Calculated properties

1. CaIrGe2 (Cmcm, #63): rev-vdW-DF2 conventional cell volume 302.6 Å³, number of atoms in the cell 16, volume per atom 18.91 Å³
2. Sr4CaCdN2Bi2 (P4/mmm): DFT-PBEsol cell volume 254.3 Å³, number of atoms in the cell 10
3. RbBeTiTe3 (P21/m): r2SCAN+rVV10 cell volume 361.9 Å³, number of formula units Z 2
4. uranyl metaborate (UB2O6) (C2, #5): MACE-MPA-0+D3(BJ) (machine-learned potential) cell volume (Z = 2) 240.9 Å³
5. TaMoCo4 (P-3m1, #164): PET-OMat-S (machine-learned potential) volume of the unit cell 148.1 Å³, number of atoms in the cell 12
6. YRu2B2 (Fddd): DFT-r2SCAN cell volume V 570.4 Å³, number of atoms in the cell 40, volume per atom 14.26 Å³
7. AlB3As4 (Imm2, #44): GFN1-xTB (tight binding) (remark: doubtful: it relaxed to a cell whose proportions differ from the given one's by over 8%) unit cell volume (Z = 2) 267.3 Å³
8. Mg4ZrAg5 (P4/mmm, #123): TM volume of the unit cell 180.0 Å³, number of formula units Z 1, volume per atom 18.00 Å³
9. ThNb2N4 (C2/m, #12): DFT-r2SCAN unit-cell volume (14 atoms) 196.3 Å³, volume per atom 14.02 Å³
10. Sr3Hf2SnO9 (P4/mmm, #123): DFT-PBE cell volume V (15 atoms) 211.3 Å³
11. B2 nickel monoaluminide (Pm-3m, #221): DFT-PBE volume of the unit cell (Z = 1) 24.23 Å³, volume per atom 12.11 Å³
12. K2ClBr (Cm, #8): DFT-PBEsol conventional cell volume (32 atoms) 1049 Å³, volume per atom 32.78 Å³